Simulation summary

* zircon (ZrSiO4), N_O-N_O pair: r²SCAN lowest energy found relative to the nearest pair (charge -2, 3.38 Å apart) -0.13 eV, lowest energy found relative to the nearest pair (charge -2, 4.06 Å apart) 0.06 eV, lowest energy found relative to the nearest pair (charge -2, 4.16 Å apart) -0.14 eV, lowest energy found relative to the nearest pair (charge -2, 4.21 Å apart) 0.06 eV, lowest energy found relative to the nearest pair (charge -2, 4.55 Å apart) -0.13 eV, lowest energy found relative to the nearest pair (charge -2, 4.92 Å apart) -0.13 eV
* RbKIn2Cl8 [I-4]: r²SCAN+rVV10 volume 30.1 Å³/atom
* Hf4FeSi [P4/mcc]: r²SCAN magnetisation 0.090 T, spin polarisation at Fermi level -10 %
* Ag2ScInO4 [P-3m1], V_In: HSE06 transition level above valence band (-2/-3) 1.23 eV, transition level below conduction band (-2/-3) 0.94 eV
* BaMn(CO3)2 [R-3]: r²SCAN+U Curie Weiss temperature -46 K
* CoSBr [Pmmn]: r²SCAN+rVV10 calculated band gap 0.14 eV
* Gd2GeO5 [Pnma]: r²SCAN (remark: without LO-TO splitting) highest zone-center phonon frequency 814 cm-1
* SrZnGa2Ge [Imm2]: r²SCAN states at the Fermi level per eV per atom of its element (Sr 4d) 0.14, states at the Fermi level per eV per atom of its element (Zn 3d) 0.008, states at the Fermi level per eV per atom of its element (Ga 4s) 0.051, states at the Fermi level per eV per atom of its element (Ga 4p) 0.18, states at the Fermi level per eV per atom of its element (Ge 4s) 0.026, states at the Fermi level per eV per atom of its element (Ge 4p) 0.21
* La2Pd4Sn3 [Cmce]: r²SCAN permittivity at 633 nm (ε1) -2.7, permittivity at 633 nm (ε2) 16
* ScRh2Sb [I4/mmm]: r²SCAN shear modulus 64.6 GPa, Young's modulus 172 GPa, Poisson ratio 0.33, density 9.41 g/cm³, hydrostatic bulk modulus 171 GPa, universal anisotropy index 0.78
* Cd4AtI7 [Cm]: r²SCAN+rVV10 (remark: doubtful) mean electron effective mass 0.43 m_e
* Na2PtS2 [Cmc21]: r²SCAN largest shear thickness coupling k2 0.4 %, largest clamped film e31f 0.10 C/m², largest harvesting figure 0.14 GPa
* TiGa3 contact on AlN(10-10): r²SCAN with HSE06 band edges (remark: this method failed its lab check) electron barrier 2.35 eV, hole barrier 3.26 eV
* Rb3BAs2 [C2/c]: PBEsol lowest optical phonon at the zone centre (negative if imaginary) 43.51 cm⁻¹, mean electronic relative permittivity 4.780, long-wavelength refractive index (mean over directions) 2.186
* LaSb3O9 [Cmcm], Ni_Sb, 8f lattice site located at 0, 0.38, 0.59: r²SCAN with HSE06 band edges (remark: further charges may be stable) emission width at 300 K (electron capture at charge 0) 0.60 eV
* MoNi2Rh [Pnma]: r²SCAN formation energy -0.13 eV/atom
* MgCoAu2B [P4/mmm]: HSE06 formation energy -0.04 eV/atom
* BaGeO3 [P-1]: r²SCAN calculated least direct gap 4.15 eV
* monolayer SnSe on RuAl(110): r²SCAN+rVV10 with HSE06 band edges (remark: the sheet didn't stay whole; this method failed a lab check: a barrier's change between two contacts, against spectra) electron barrier 0.638 eV, hole barrier 0.907 eV
* Ta2Pd3S8 [Pbam], at 300 K: r²SCAN lattice thermal conductivity (a) 4.6 W/(m K), lattice thermal conductivity (b) 3.2 W/(m K), lattice thermal conductivity (c) 38 W/(m K)
* SrCu2O4 [I41/a], Cu on Sr's site, in equilibrium with the phases into which the crystal would decompose: r²SCAN with HSE06 band edges (remark: further charges may be stable) formation energy with Fermi level at valence band top (charge +2) 1.98 eV, formation energy with Fermi level at valence band top (charge 0) 2.35 eV, formation energy with Fermi level at valence band top (charge -1) 4.18 eV
* Ba2Pd6SnAs [R-3m]: r²SCAN calculated band gap 0.00 eV
* TaTi3C4 [Cmmm]: PBEsol volume 10.2 Å³/atom
* gamma-SeO2: r²SCAN+rVV10 percent change of axes for 1 percent of volume (a) 0.13, percent change of axes for 1 percent of volume (b) 0.17, percent change of axes for 1 percent of volume (c) 0.70